Calculated properties

compound	space group	theory	remark	magnetic moment per formula unit [μB]
Al1 C2 W2 Zr1	P63/mmc, No. 194	DFT (r2SCAN)	-	0.00
Ag4 Ti1 Y1	Cmmm, No. 65	hybrid DFT (HSE06)	another spin order may be lower	1.17
VHfS4	C2/m	DFT-LDA	-	0.00
Sc2WN4	P21/c	DFT (r2SCAN)	-	0.00
Fe1 Ni2 Y1	P63/mmc, No. 194	DFT (r2SCAN)	-	0.00
double perovskite barium nickel tungstate	-	PBE0	in its own antiferromagnetic order	0.00
Ir2 Se1 Sn1 Zr2	I-42d, No. 122	DFT (PBE)	-	0.00
GdTe3 (gadolinium tritelluride)	Cmcm, No. 63	rVV10	other calculations of this phase find no net moment	6.95
Ba1 P1 Pt3	P4/nmm, No. 129	DFT (r2SCAN)	-	0.00
Ce1 O8 Th3	Pm-3m, No. 221	DFT (r2SCAN)	-	0.00
Al1 Cu1 Li4 Se4	I-42m, No. 121	r2SCANh	-	0.00
Li3CrH6	C2/m	MS1	another spin order may be lower	3.0
N3 Nb1 Sr2	C2/c, No. 15	DFT (r2SCAN)	-	0.00
Cr1 O8 V3 Zn2	R-3, No. 148	r2SCAN+U	-	3.00
Co1 Mn1 Ni2	I4/mmm, No. 139	DFT (r2SCAN)	-	6.8
Re6 S11 Sr2	R-3c, No. 167	DFT (r2SCAN)	-	0.00